r²SCAN+U gives KMo2F7 (space group I4/mmm, #139) a max. atomic moment of 1.57 μB, a net magnetization of 0.00 T and a lowest energy among non-FM spin configurations, referenced to FM of -8 meV per magnetic atom.

r2SCAN meta-GGA gives MoRhSi (space group Pnma, #62) a max. atomic moment of 0.55 μB, a net magnetization of 0.00 T, a magnitude of the spin polarization at the Fermi level of 0.0 % and a lowest energy among non-FM spin configurations, referenced to FM of -7 meV per magnetic atom.

r2SCAN meta-GGA gives ZrTi2 (space group P6/mmm, #191) a max. atomic moment of 0.77 μB, a net magnetization of 0.00 T, a magnitude of the spin polarization at the Fermi level of 0.0 % and a lowest energy among non-FM spin configurations, referenced to FM of -16 meV per magnetic atom.

r2SCAN meta-GGA predicts that LuNpF6 (space group Pmn2_1, #31) (remark: the magnetic order is undecided) has a max. atomic moment of 3.49 μB, a net magnetization of 0.00 T and a lowest energy among non-FM spin configurations, referenced to FM of 0.0 meV per magnetic atom.

DFT (PBEsol) gives FeVTe (space group F-43m, #216) a max. atomic moment of 1.13 μB, a net magnetization of 0.25 T, a magnitude of the spin polarization at the Fermi level of 99 % and a lowest energy among non-FM spin configurations, referenced to FM of 49 meV per magnetic atom.

r²SCAN+U predicts that Sr4Mn3O9 (space group Imm2) has a max. atomic moment of 4.11 μB, a net magnetization of 0.00 T and a lowest energy among non-FM spin configurations, referenced to FM of -84 meV per magnetic atom.

r²SCAN+U gives AgCr3O8 (space group C2/m, #12) a max. atomic moment of 2.32 μB, a net magnetization of 0.00 T and a lowest energy among non-FM spin configurations, referenced to FM of -4 meV per magnetic atom.

DFT (PBE) gives EuGd3Al4 (space group I4/mmm, #139) a max. atomic moment of 7.08 μB, a net magnetization of 0.02 T, a magnitude of the spin polarization at the Fermi level of 23 % and a lowest energy among non-FM spin configurations, referenced to FM of -12 meV per magnetic atom.